First-principles data

Crystal & Space group & Method & Remark & Result \\
\hline
monoclinic ZnP$_2$ & - & r2SCAN + SOC & The undoped crystal's own electrons and holes change the coefficient by 10 μV/K or more up to 10¹⁸ per cm³ at 900 K, and the second set's often at heavier doping and lower temperature too. Those values hang on the gap, and on giving electrons and holes the same relaxation time. r2SCAN usually makes a gap too narrow. HSE06 gives these bands a gap of 1.45 eV & undoped carriers of each sign (600 K) 6.1e+15 per cm³; undoped carriers of each sign (900 K) 3.1e+17 per cm³ \\
TaCu$_3$Se$_3$S & R3m, rhombohedral & r2SCAN + SOC & - & undoped carriers of each sign (900 K) 4.7e+15 per cm³ \\
cubic double perovskite UZnBa$_2$O$_6$ & - & r2SCAN + SOC & - & undoped carriers of each sign (900 K) 1e+17 per cm³ \\
KC3O4N3 & C2/m & HSE06 + SOC & - & undoped carriers of each sign (900 K) 9.3e+15 per cm³ \\